First-principles data

Task: estimate the DFT (r2SCAN) result for Nb8V2W in C2/m, No. 12.
Answer: N_4d(EF) of Nb in states/(eV·Nb atom) 0.88, N_3d(EF) of V in states/(eV·V atom) 1.20 and N_5d(EF) of W in states/(eV·W atom) 0.54